Calculated properties

strontium lanthanum cobalt carbide (SrLa₃Co₃C₃) (Pmmm); r2SCAN meta-GGA; volume of the conventional unit cell (10 atoms): 213.1 Å³
ZrHfSiGe (Pmm2); DFT (PBEsol); volume of the conventional unit cell: 143.8 Å³; number of formula units Z: 2